Formula  Space group  Functional  Remark  Result
PbCu2HgS4  I-42m  DFT-HSE06  -  magnetic moment 0.00 μB per formula unit
Al2TiO5  P-1  DFT-r2SCAN  -  net magnetic moment 0.00 μB per formula unit
CdIrO₃  Cmcm  DFT-r2SCAN  another spin order may be lower  net magnetic moment per formula unit 0.99 μB
Ba3AgBi6Se13  P21/m  r2SCAN+rVV10  -  net magnetic moment 0.93 μB per formula unit
Ag₂FeSnSe₄  I-42m  DFT-r2SCAN  -  total spin moment per formula unit 0.00 μB
SnF₄  I4/mmm  DFT-PBE  -  total spin moment 0.00 μB/formula unit
ScTaF₈  P-1  r2SCAN+rVV10  -  total magnetic moment per formula unit 0.00 μB
Sr2CuO2Cl  R-3m  DFT-r2SCAN  -  magnetic moment per formula unit 0.00 μB
PbMgS₂  R-3m  DFT-r2SCAN  -  magnetic moment 0.00 μB/formula unit
YCoGe  Pnma  DFT-r2SCAN  -  total magnetic moment per formula unit 0.00 μB
MoPO₄  Imma  r2SCAN+U  -  net moment 0.00 μB/formula unit
Ag₂CuSbSe₄  I-42m  DFT-r2SCAN  -  total spin moment 0.00 μB per formula unit
SrNd₃Te₄  P6₃mc  DFT-r2SCAN  4f moments left out  net moment 0.00 μB per formula unit
Mg₂Ga  P-62m  DFT-PBE  -  magnetic moment per formula unit 0.00 μB
FeCo₃PtNi₃  P-4m2  DFT-r2SCAN  another spin order may be lower  magnetic moment per formula unit 11.04 μB
Pd2ZnPb2  Cmce  r2SCAN+rVV10  -  magnetic moment per formula unit 0.00 μB
KBa2IrO6  P21/c  DFT-r2SCAN  -  total magnetic moment per formula unit 0.00 μB
HfMnRhFe  P4/nmm  DFT-PBEsol  another spin order may be lower  net magnetic moment 4.21 μB per formula unit
Hf₅TiZn₄  P4/mmm  DFT-r2SCAN  -  net magnetic moment per formula unit 0.00 μB
RbSnBi  I-42d  DFT-r2SCAN  -  net moment 0.00 μB/formula unit
CuF₃  C2/m  DFT-r2SCAN  other calculations of this phase find no net moment  net moment 2.0 μB per formula unit
PdNi₂  P-3m1  DFT-PBE  -  net moment 1.64 μB/formula unit
Ba2EuCu3O6  P4/mmm  DFT-r2SCAN  -  net magnetic moment per formula unit 0.00 μB
VOF  P4₂/m  DFT-PBE  -  magnetic moment 2.00 μB per formula unit
Sr₂ZnS₃  Pnma  r2SCAN+rVV10  -  magnetic moment 0.00 μB per formula unit
LiCo2O3  C2/m  DFT-HSE06  -  magnetic moment 0.00 μB/formula unit
Ni₂Pt  Amm2  DFT-r2SCAN  the magnetic order is undecided  net magnetic moment 1.8 μB/formula unit
YCu₄In  P6₃mc  DFT-r2SCAN  -  magnetic moment per formula unit 0.00 μB
Be₃WO₄N₄F₄  Pna2₁  DFT-r2SCAN  -  net magnetic moment per formula unit 0.00 μB
Ga₅C₄  C2  DFT-r2SCAN  -  total magnetic moment per formula unit 0.00 μB
ZnBeTe2  I-42d  r2SCAN+rVV10  -  net moment 0.00 μB/formula unit
C₂₂H₂₈CoN₂O₁₀  P-1  r2SCAN+rVV10  -  total magnetic moment 3.00 μB/formula unit